First-principles data

| formula | symmetry | case | functional | remark | result | observed |
|---|---|---|---|---|---|---|
| Ba3MoO6 | R-3 | - | r²SCAN | - | bulk modulus B_0 87 GPa | - |
| orthorhombic CoMnCrO4 | Imma | - | r2SCAN+U | - | rate of change of the band gap with pressure -3.3 meV/GPa; calculated band gap volume deformation potential 0.63 eV; calculated change in the smallest direct energy gap per unit volumetric strain 0.21 eV; d ln μ/d ln V of the magnetic moment μ 0.55; bulk modulus −V(∂P/∂V) 191 GPa | - |
| zinc-blende InP | - | complex formed by an In vacancy and a N-on-P substitution (V_In–N_P) | HSE06 | N_P–v_In can rearrange into a lower defect | (-2/-3) CTL above the VBM 0.89 eV; (-2/-3) CTL below the CBM 0.46 eV | - |
| monoclinic Ba3Ca2Si2N6 | C2/c | C-on-N substitution (C_N), 8f site at (0.21, 0.09, 0.45) | HSE06 | - | (0/-1) CTL above the VBM 1.20 eV; (0/-1) CTL below the CBM 1.43 eV | - |
| amorphous B2O3-doped SiO2 (4.7 mol% B2O3) | - | - | r2SCAN+rVV10 | a learned potential made the glass | density (d) 2.185 g/cm3; elastic modulus 64.221 GPa; average number of nearest neighbors per cation 3.916; mean bond distance 1.602 angstrom; ΔE_f -2.941 eV/atom | - |
| C7H4Ag2O6S | P-1 | - | r2SCAN+rVV10 | - | ⟨q_Bader⟩(Ag) 0.72 e; ⟨q_Bader⟩(H) 0.23 e; ⟨q_Bader⟩(C) 0.30 e; ⟨q_Bader⟩(O) -1.30 e; ⟨q_Bader⟩(S) 3.38 e | - |
| tetragonal NbNiIn | I4mm | - | r²SCAN | - | atomic volume 16.2 Å^3/atom | - |
| amorphous Nb30Cu20Ni20Ti15Zr15 | - | - | r²SCAN | a learned potential made the glass | harmonic specific heat at 100 K 0.220 J/(g K); harmonic specific heat at 150 K 0.275 J/(g K); harmonic specific heat at 200 K 0.301 J/(g K); harmonic specific heat at 250 K 0.314 J/(g K); harmonic specific heat at room temperature 0.322 J/(g K); harmonic specific heat at 400 K 0.330 J/(g K) | - |
| delafossite YCuO2 | R-3m | (0001) in-plane biaxial strain of +2.4%, no out-of-plane cell relaxation | WC | - | E(ε) − E(0) 13.02 meV/atom; average in-plane stress (σ_xx + σ_yy)/2 (tensile > 0) 5.502 GPa | - |
| monoclinic Zn4V2O9 | P21 | - | r²SCAN | - | Pugh ratio (K/G) 3.06; compressional wave velocity 5.85 km s⁻¹; shear-wave speed c_s 2.79 km s⁻¹; average sound speed v_avg 3.14 km s⁻¹; Debye temperature θ_D 408 K; lower limit of lattice thermal conductivity 1.2 W/m·K | - |
| triclinic Mn6O5F7 | P1 | - | r2SCAN+U | - | minimum Mn–O interatomic distance 1.85 angstrom; minimum Mn–F interatomic distance 1.93 angstrom | - |
| monoclinic CaMn2Bi2 | P21/m | 300 K | r²SCAN | - | Λ_median of heat-carrying phonons 17 nm; median group velocity v_g of the heat carriers 1.6 km s⁻¹; median relaxation time τ of the heat carriers 9.6 ps | - |
| Al2In2PAsSb2 | Fmm2 | - | r²SCAN | - | enthalpy of formation -0.34 eV/atom | - |
| monoclinic Mg2PbZnTe4 | Pm | - | SevenNet-l3i5 (machine-learned potential) | without LO-TO splitting | highest-frequency Γ mode without LO–TO splitting 223 cm^-1 | - |
| monoclinic InSbS | Cm | - | r2SCAN and r2SCAN+rVV10 | - | highest linear electro-optical (Pockels) coefficient 7.81 pm/V; maximum electro-optic figure of merit n³r 238 pm/V; max. EO figure of merit n³r/ε_r (ε_r parallel to the field) 16.2 pm/V | - |
| BaYZn2Ge2 | P-3m1 | (11-20) surface, 4.2 Å film | PBEsol | - | surface formation energy 1.05 J m⁻² | - |
| Ca on GaSb(001) | - | - | r2SCAN with HSE06 band edges | this method failed a lab check: a barrier's change between two contacts on one III–V crystal; this method failed a lab check: a barrier's change between two nitrides or other such compounds on Si or Ge | Schottky barrier to the conduction band -0.21 eV; Schottky barrier to the valence band 0.75 eV | - |
| Zn2WMoO6 | P21/c | - | r2SCAN+U | - | hole mass 14° off the a-axis 2.4 m0; hole mass along the b-axis 3.1 m0; hole effective mass at 14 degrees from the direction perpendicular to the ab plane 13 m0 | - |
| Ba2SrAs4 | Fdd2 | Te on As's site, site 16b at 0.09 0.33 1.0, in the growth that favours it most | r2SCAN+rVV10 with HSE06 band edges | - | E_form at the VBM (q = +1) 0.37 eV; E_form at the VBM (q = 0) 0.93 eV; E_form at the VBM (q = -1) 1.77 eV | - |
| Pt(001)/corundum-structured In2O3(0001) interface | - | - | r2SCAN+rVV10 with HSE06 band edges | - | Schottky barrier to the conduction band 0.07 eV | - |
| tetragonal Ta4CoRh | P4/mcc | - | r²SCAN | - | electronic density of states N(E_F) with SO coupling 0.71 per eV per atom; cohesive energy E_c including the spin-orbit interaction 6.92 eV/atom | - |
| rhombohedral ZrTe2 | R-3m | at 1.5 gigapascals | r2SCAN+D3(BJ) | - | cell parameter a 3.935 angstrom; c-axis lattice parameter 20.36 angstrom; theoretical density 6.322 g/cm3; ⟨d_NN⟩ 2.888 angstrom; shortest Zr nearest-neighbour distance 2.888 angstrom; distance from Zr to its farthest first-shell neighbor 2.888 angstrom | ZrTe2 (P-3m1) at ambient pressure: density 6.38 g/cm³ |
| monoclinic Ba2Sr2Pt3 | C2/m | - | r²SCAN | - | unscreened plasma energy of the conduction electrons 1.95 eV; smallest eigenvalue of the unscreened plasma frequency tensor 1.68 eV; lowest plasmon energy ħω_pl 9.24 eV; opaque-surface solar absorptance α_sol 57 %; VLT (10 nm film) 44 %; energy width ΔE of the hyperbolic window 0.00 eV | - |
| Mg6NiCu | Amm2 | - | r²SCAN | - | ρλ product along the least favorable axis 13.5 ×10⁻¹⁶ Ω m² | - |
| orthorhombic Na2ZnGe | Cmcm | - | HSE06 | - | calculated VBM–CBM gap 0.00 eV | - |
| trigonal GaAl2BP4 | P3m1 | +1.5% isotropic strain within the (0001) plane | SevenNet-0+D3(BJ) (machine-learned potential) | - | E(ε) − E(0) 4.072 meV/atom; average in-plane stress (σ_xx + σ_yy)/2 (tensile > 0) 2.415 GPa | - |
| Na4CdAs2 | R-3m | (11-20) surface, 12.8 Å film | HSE06 | - | surface EA 3.06 eV | - |
| orthorhombic Ta3Mo5 | Imm2 | +2% isotropic strain within the (100) plane | OFR2 | - | D(E) averaged from about 0.2 eV below to about 0.2 eV above E_F 0.536 states/eV per atom | - |
| SbTe | P-3m1 | Re substituting for Sb (site 2 of 3), 1 in 18 | optPBE-vdW | doubtful | net spin magnetisation per cell 0.244 μ_B; max. atomic spin moment m_s 0.118 μ_B | - |
| K2(OH)Br | P21/m | Se on Br's site | r2SCAN with HSE06 band edges | - | unpaired-spin count for q = +3 0.00; unpaired-spin count for q = +2 1; unpaired-spin count for q = 0 1; unpaired-spin count for q = -1 0.00 | - |
| tetragonal Y2FeCoSi2 | P-4m2 | - | r²SCAN | - | ε_1 at 633 nm -1.4; imaginary dielectric function ε_2(633 nm) 12 | - |
| tetragonal SrCu4Zn8 | I4/mmm | - | r²SCAN | - | atomic volume 14.9 Å^3/atom | - |